| crystal | space group | functional | result |
|---|---|---|---|
| intermetallic CaIr6Al12 | R-3m | DFT (r2SCAN) | unit-cell volume (hexagonal axes, 57 atoms) 959.3 Å³ |
| wurtzite ZnO | P63mc | PBE+D3(BJ) | cell volume 48.30 Å³; number of formula units Z 2 |
| intermetallic PtCu | P2_13 | r²SCAN+rVV10 | conventional cell volume 108.9 Å³; number of formula units Z 4 |
| bcc Sr | - | DFT (PBE) | cell volume (2 atoms) 107.9 Å³; volume per atom 53.94 Å³ |
| ZrSi3 | Pmma | DFT (r2SCAN) | unit cell volume 143.0 Å³; number of atoms in the cell 8; volume per atom 17.87 Å³ |
| Ti6C5S | C2/m | DFT (r2SCAN) | unit cell volume 263.4 Å³; number of formula units Z 2 |
| hexagonal Ge2Bi2Te5 | P-3m1 | DFT-LDA | unit-cell volume 267.9 Å³; number of atoms in the cell 9 |
| Cu4Mo5O17 | P-1 | r²SCAN+U | unit cell volume (52 atoms) 635.4 Å³ |